Within r2SCAN with HSE06 band edges, the YRh/CdZnTe₂ (001) metal-semiconductor junction (remark: this method failed its lab check) is found to have a Schottky barrier height for electrons of 0.30 eV and a Schottky barrier height for holes of 1.18 eV.
Within r2SCAN, Zr2CuSi (P21/m) is found to have a mean atomic volume of 17.8 A^3/atom.
Zr on Hf's site next to a vacancy of O in HfO2 (Pca21) was studied in PBE0, where its complex binding energy for Zr_Hf⁰ + V_O²⁺ → (Zr_Hf-V_O)²⁺ (positive means attraction) equals 0.01 eV, its complex binding energy for Zr_Hf⁰ + V_O⁺ → (Zr_Hf-V_O)⁺ (positive means attraction) equals 0.05 eV, its complex binding energy for Zr_Hf⁰ + V_O⁰ → (Zr_Hf-V_O)⁰ (positive means attraction) equals 0.09 eV, its complex binding energy for Zr_Hf⁰ + V_O⁻ → (Zr_Hf-V_O)⁻ (positive means attraction) equals 0.22 eV and its complex binding energy for Zr_Hf⁰ + V_O²⁻ → (Zr_Hf-V_O)²⁻ (positive means attraction) equals 0.31 eV.
Within strained cells' levels (r2SCAN, without spin-orbit coupling), ZrCaN₂ (R3̄m) is found to have a hole deformation potential of 3.5 eV.
IrRuNb₂ (P4/mmm) was studied in r2SCAN, where its real part of the dielectric constant at a wavelength of 633 nm equals 16 and its imaginary part of the dielectric function at 633 nm equals 35.
Within r2SCAN with HSE06 band edges, a missing bismuth atom in half-Heusler yttrium palladium bismuthide is found to have a N_unpaired (q = +1) of 0.00 and a N_unpaired (q = 0) of 1.
Within r2SCAN, NaLi3Pa2S6 (C2/m) is found to have a Pa 6d orbital occupancy per atom of 2.6, a Pa 5f orbital occupancy per atom of 1.7, an occupied Pa 5f band centre relative to EF of -1.95 eV, a S 3p orbital occupancy per atom of 4.7 and an occupied S 3p band centre relative to EF of -3.73 eV.
Within r2SCAN, cubic Laves phase Ir₂Tm is found to have an elastic shear modulus of 97.0 GPa, a Young's modulus of 254 GPa, a Poisson's ratio (μ) of 0.31, a density of 17.6 g/cm^3, a hydrostatic bulk modulus of 224 GPa and a Ranganathan–Ostoja-Starzewski anisotropy index of 0.24.